Computed values

- Nb$_{4}$Mn$_{2}$In$_{5}$ in P2/m: r2SCAN formation energy 0.00 eV per atom
- Pt4AlSi in P4/mmm: r2SCAN elastic constant (C11) 312 GPa, elastic constant (C12) 193 GPa, elastic constant (C13) 135 GPa, elastic constant (C33) 356 GPa, elastic constant (C44) 57.2 GPa, elastic constant (C66) 117 GPa